Calculations on Sc₂Mg₁₂N₃ in R3̄m with r²SCAN yield a magnetic moment of 0.00 μB/atom.
With r²SCAN+rVV10, we obtain for LaCeH2Br4 in P-6m2 a magnetic moment of 0.00 μB/atom.